DFT results

Q: What does MACE-MPA-0 (machine-learned potential) give for V3GaO6 (space group R3)?
A: The unit cell volume (hexagonal axes) is 314.1 Å³ and the number of atoms in the cell is 30.

Q: What does GGA-PBEsol give for Ag₂TeS (space group Cmc2₁)?
A: The unit cell volume is 377.7 Å³, the number of atoms in the cell is 16 and the volume per atom is 23.60 Å³.